r2SCAN meta-GGA gives Hf2Al3C4 [R-3m, #166] a unit-cell volume (hexagonal axes) of 633.4 Å³ and a number of atoms in the cell of 54. r2SCAN meta-GGA predicts that NdPdZn [P-62m, #189] has a unit cell volume of 187.6 Å³ and a number of formula units Z of 3.